According to a dielectric-dependent hybrid with spin–orbit coupling, β-Al0.75In0.25GaO3/β-Al0.75Ga1.25O3 on β-Al0.75In0.25GaO3(−201) has a conduction-band edge of β-Al₀.₇₅Ga₁.₂₅O₃ above that of β-Al₀.₇₅In₀.₂₅GaO₃ of 0.036 eV, a calculated energy gap of β-Al₀.₇₅In₀.₂₅GaO₃ of 5.516 eV and a calculated energy gap of β-Al₀.₇₅Ga₁.₂₅O₃ of 5.709 eV. At the r2SCAN meta-GGA level, intermetallic Y₂Pd₃ [Cmce] shows a real part of the dielectric function at 633 nm of 1.6 and an optical dielectric constant (imaginary part, 633 nm) of 15.